| Compound | Symmetry | System | Theory | Mean ε_trans [%] |
|---|---|---|---|---|
| Mo2Cr3Fe | R-3m | +1.5% uniaxial strain along [11-20] | DFT-r2SCAN | -0.499 |
| Cu5Si (pentacopper silicide) | P-62m | -1% uniaxial strain along [11-20] | DFT-r2SCAN | 0.379 |
| lonsdaleite silicon | - | -0.5% uniaxial strain along [0001] | DFT-r2SCAN | 0.071 |
| Be2HgZn2Se5 | R3m | +0.75% uniaxial strain along [11-20] | DFT-r2SCAN | -0.215 |
| alpha-MoB2 | P6/mmm | -1% uniaxial strain along [1-100] | DFT-r2SCAN | 0.287 |
| ordered Ge0.75Si0.25C | P-6m2 | +2% uniaxial strain along [11-20] | r2SCAN+rVV10 | -0.406 |
| BaNiO3 (barium nickelate) | P63mc | +3% uniaxial strain along [11-20] | DFT-PBEsol | -0.603 |